Computed values

compound & symmetry & theory & Zr 4d PDOS at EF (states/eV/Zr atom) & Rh 4d PDOS at EF (states/eV/Rh atom) \\
\hline
Zr3Rh & I-42m & DFT (r2SCAN) & 1.17 & 0.37 \\